Crystal; Space group; Method; Result
Ca2TiRuO6; I4/m; DFT (PBE); "cell volume 231.8 Å³; number of formula units Z 2"
Pb2CuPuO8; C2/m; r2SCAN+U; "unit cell volume 333.4 Å³; number of atoms in the cell 24"